DFT results

Crystal & Space group & Method & Result \\
\hline
vanadium digermanide & #139 & r2SCAN meta-GGA & unit cell volume 86.86 Å³; number of formula units Z 2 \\
HfTa3Si2Ge2 & Pm & DFT (PBE) & unit cell volume 132.1 Å³; number of atoms in the cell 8 \\
NaLi3Be2S4 & #8 & r2SCAN+rVV10 & conventional cell volume 311.2 Å³; number of formula units Z 2 \\
B19 MoPt & - & OFR2 & volume of the unit cell (Z = 2) 59.80 Å³ \\
Zr3Ir2Au3Cd & #8 & r2SCAN meta-GGA & volume of the conventional unit cell 331.4 Å³; number of atoms in the cell 18; volume per atom 18.41 Å³ \\
SnGeSSe & #26 & PET-OMat-S (machine-learned potential) & volume of the conventional unit cell (8 atoms) 201.4 Å³ \\
La2ZnNiO5 & #10 & r2SCAN+U & volume of the unit cell (Z = 2) 232.6 Å³; volume per atom 12.92 Å³ \\
KBeAs & #187 & MS2 & unit cell volume (Z = 1) 67.62 Å³ \\
Ti6MoWCo4 & #139 & DFT (PBEsol) & volume of the conventional unit cell 326.6 Å³; number of atoms in the cell 24; volume per atom 13.61 Å³ \\
RuGe & #221 & DFT-LDA & cell volume 26.41 Å³; number of atoms in the cell 2 \\
FePt & P-6m2 & rVV10 & unit cell volume (2 atoms) 28.96 Å³ \\
NiSbF5 & #2 & r2SCAN+U & cell volume V (14 atoms) 195.6 Å³; volume per atom 13.97 Å³ \\